{"compound": "GeSnSTe", "space_group": "#38", "system": "atomically thin sheet, N = 3 layers", "method": "rev-vdW-DF2", "cleavage energy Ecl [J/m²]": 0.5}
{"compound": "tungsten disulfide", "space_group": "#194", "system": "atomically thin sheet, N = 5 layers", "method": "MACE-MPA-0+D3(BJ) (machine-learned potential)", "cleavage energy Ecl [J/m²]": 0.5}
{"compound": "GeSSe", "space_group": "#156", "system": "atomically thin sheet, N = 4 layers", "method": "PBE+D3(BJ)", "cleavage energy Ecl [J/m²]": 0.4}
{"compound": "gray As", "space_group": "R-3m", "system": "sheet, 3 layers", "method": "MACE-MPA-0+D3(BJ) (machine-learned potential)", "cleavage energy Ecl [J/m²]": 0.7}
{"compound": "gallium telluride", "space_group": "#160", "system": "atomically thin sheet, N = 4 layers", "method": "PBE+D3(BJ)", "cleavage energy Ecl [J/m²]": 0.3}
{"compound": "VSnS3Se", "space_group": "Cm", "system": "sheet, 1 layer", "method": "PBE+D3(BJ)", "cleavage energy Ecl [J/m²]": 0.4}
{"compound": "SnSTe", "space_group": "#156", "system": "atomically thin sheet, N = 3 layers", "method": "r2SCAN+D3(BJ)", "cleavage energy Ecl [J/m²]": 0.3}
{"compound": "H2FeO2", "space_group": "P-3m1", "system": "sheet, 3 layers", "method": "rev-vdW-DF2", "remark": "doubtful", "cleavage energy Ecl [J/m²]": 0.5}
{"compound": "ordered InSe0.5S0.5", "space_group": "#156", "system": "atomically thin sheet, 1 monolayer", "method": "PET-MAD-S 1.6+D3(BJ) (machine-learned potential)", "cleavage energy Ecl [J/m²]": 0.3}
{"compound": "Hf3VSe8", "space_group": "#12", "system": "atomically thin sheet, N = 2 layers", "method": "PBE+D3(BJ)", "remark": "doubtful", "cleavage energy Ecl [J/m²]": 0.5}
{"compound": "SnO", "space_group": "Pmn21", "system": "sheet, 4 layers", "method": "PBE+D3(BJ)", "cleavage energy Ecl [J/m²]": 0.4}
{"compound": "scandium chloride", "space_group": "#148", "system": "atomically thin sheet, 1 monolayer", "method": "LDA", "cleavage energy Ecl [J/m²]": 0.2}